| Crystal | Space group | Method | Result |
|---|---|---|---|
| In6Se7 | P2_1/m | the study of doping limits (r²SCAN+rVV10, against HSE06's band edges) | n-type doping limit (E_CBM − EF) 0.28 eV; p-type pinning level E_pin − E_VBM -0.15 eV |
| BaN2O2Si2 | Pbcn | the study of doping limits (r²SCAN, against HSE06's band edges) | n-type doping limit (E_CBM − EF) 0.43 eV; p-type pinning level E_pin − E_VBM 1.34 eV |
| Al2Cu2Se3Te | C2 | the study of doping limits (r²SCAN, against HSE06's band edges) | n-type doping limit (E_CBM − EF) 1.04 eV; p-type pinning level E_pin − E_VBM 0.02 eV; doping limit (lesser of n-type and p-type) 0.02 eV |
| B4C | Cm | the study of doping limits (r²SCAN, against HSE06's band edges) | n-type doping limit (E_CBM − EF) 2.33 eV; p-type pinning level E_pin − E_VBM -0.58 eV |